Simulation summary

revPBE run on PbCdTe2 (space group R3m) finished: unit cell volume (hexagonal axes) = 522.7 Å³, number of formula units Z = 3
PET-OMat-S (machine-learned potential) run on Nb3AlCN3 (space group Pmm2) finished: unit cell volume = 85.32 Å³, number of atoms in the cell = 8
DFT (r2SCAN) run on spinel Y2CdSe4 finished: unit cell volume (56 atoms) = 1614 Å³
PET-OMat-S (machine-learned potential) run on Mn10FeCoNi8 (space group I4/m) finished: unit cell volume (40 atoms) = 488.1 Å³
r2SCAN+rVV10 run on Co3FeSe4S4 (space group C2/m) finished: unit cell volume = 404.5 Å³, number of atoms in the cell = 24
HSEsol run on ordered TiPdGe0.5Si0.5 (space group Pmc21) finished: unit cell volume (12 atoms) = 175.3 Å³, volume per atom = 14.61 Å³
PET-OMAD-S (machine-learned potential) run on ordered Mg0.5Hg0.5Te (space group I-42d) finished: unit cell volume = 543.2 Å³, number of atoms in the cell = 16
r2SCAN+U run on Ni4CoGeO8 (space group F-43m) finished: unit cell volume = 555.0 Å³, number of atoms in the cell = 56